At the GW (G0W0@r2SCAN) level, monoclinic ZnGe2O5 in C2/c, No. 15 shows a computed direct gap E_g,dir of 4.510 eV.